r2SCAN meta-GGA gives tetragonal MnK₂IO₆ in I4/mmm a conventional cell volume of 246.4 Å³, a number of atoms in the cell of 20 and a volume per atom of 12.32 Å³.

r2SCAN+rVV10 predicts that C38H38O2 in P-1 has a volume of the unit cell (78 atoms) of 672.4 Å³.